DFT results

Formula; Symmetry; Functional; Remark; Result
BaHf4Se8; #166; r2SCAN; -; cell volume (hexagonal axes, Z = 3) 1160 Å³
delta-AuSn; -; HSE06+D3; -; "unit cell volume 87.72 Å³; number of formula units Z 2; volume per atom 21.93 Å³"
CaAg2SnS4; #111; r2SCAN; -; "unit cell volume (Z = 1) 206.1 Å³; volume per atom 25.76 Å³"
HfV2N; #129; PET-OMAD-S (machine-learned potential); -; "unit cell volume 99.73 Å³; number of formula units Z 2; volume per atom 12.47 Å³"
KNaTa2O6; #25; SevenNet-l3i5 (machine-learned potential); -; "volume of the unit cell 128.8 Å³; number of formula units Z 1"
Li31MnO8SeCl15; #99; r2SCAN; -; unit cell volume (56 atoms) 754.9 Å³
PtSi2As2; #9; r2SCAN; -; "conventional cell volume 377.2 Å³; number of formula units Z 4"
rock-salt cerium monoxide; -; r2SCAN-L; -; cell volume V (8 atoms) 123.7 Å³
HfTe4; #124; vdW-DF-cx; -; unit-cell volume (10 atoms) 311.3 Å³
AsSbSe2Te; R3m; PET-OMat-S+D3(BJ) (machine-learned potential); -; unit cell volume (hexagonal axes, Z = 3) 390.0 Å³
Fe4ZnGaN2; #187; HSE06; doubtful: the cell isn't fully relaxed; unit-cell volume (Z = 1) 90.40 Å³
Lu3TiSn2N2; #156; PBEsol; -; unit cell volume (Z = 1) 138.3 Å³
WNi3; #194; EAM (force field); -; volume of the unit cell (8 atoms) 93.88 Å³
FeCoAl2; Fm-3m; PBEsol; -; unit-cell volume (16 atoms) 181.4 Å³
FePt2Ni; Pmmm; HSE06; doubtful; "volume of the unit cell 55.26 Å³; number of formula units Z 1"
BaCa2MgSi2O8; P-3m1; rigid-ion Morse (force field); -; "cell volume 177.9 Å³; number of atoms in the cell 14"
LaYGa2O6; P4/mmm; r2SCAN; -; "volume of the conventional unit cell 112.9 Å³; number of atoms in the cell 10"
BaCdO2; P63/mmc; r2SCAN; -; cell volume V (Z = 2) 182.8 Å³
K4CrPu3S8; #166; r2SCAN+rVV10; -; "conventional cell volume (hexagonal axes) 1209 Å³; number of atoms in the cell 48"
HfZr5N6; P-6m2; r2SCAN; -; "conventional cell volume (Z = 1) 143.8 Å³; volume per atom 11.98 Å³"
YGa2; P6/mmm; MACE-MPA-0 (machine-learned potential); -; "volume of the unit cell (Z = 1) 63.47 Å³; volume per atom 21.16 Å³"
FeSnPb2O6; #146; rVV10; doubtful; "unit cell volume (hexagonal axes) 463.6 Å³; number of atoms in the cell 30"
rock-salt germanium selenide; -; LDA; -; "unit cell volume 168.0 Å³; number of atoms in the cell 8; volume per atom 21.00 Å³"
GaAlAsSb; Pmm2; PBE; -; "unit cell volume 108.0 Å³; number of atoms in the cell 4"